Computed values

Sn2WMoS8 [P3m1] was studied in r²SCAN+D3(BJ), where its unit cell dimension a equals 3.370 angstrom and its lattice constant c equals 24.56 angstrom.
Within r2SCAN meta-GGA, Ca substituting for Sr in SrRu2GeP [I4mm] (20% Ca) is found to have a unit cell dimension a of 4.165 angstrom, a lattice constant c of 10.44 angstrom, a mean distance between the dopant and its 22 nearest neighbours of 3.499 angstrom and a relative variation of the volume per atom of -1.926 %.
Experiment gives CaTe (Fm-3m) a = 6.34 Å (rock-salt, 298 K). Within r2SCAN meta-GGA, rock-salt CaTe [Fm-3m] is found to have a unit cell dimension a of 6.385 angstrom.
Within HSE06 hybrid DFT, Re_V in cubic HfV₂O₇ [Pa-3] (1/8 substitution) is found to have a unit cell dimension a of 8.907 angstrom, a mean distance between the dopant and its 4 nearest neighbours of 1.797 angstrom and a relative variation of the volume per atom of 1.421 %.